Calculated properties

compound & symmetry & theory & result \\
\hline
C4H6N6O3 & C2/c & r2SCAN+rVV10 & C46 0.2 GPa \\
GdNa2IO6 & P21/c & r²SCAN & electron band mass 0.77 mₑ \\
WRh4Pt4 intermetallic & I4/mmm & r²SCAN & EFG asymmetry parameter η at the W site 0.00 \\
K2FeAlB2P4O18H2 & P1 & r2SCAN+U & d_NN(H–O) 0.96 Å; d_NN(B–O) 1.45 Å; d_NN(P–O) 1.51 Å; d_NN(Al–O) 1.87 Å; d_NN(Fe–O) 1.95 Å; d_NN(K–O) 2.74 Å \\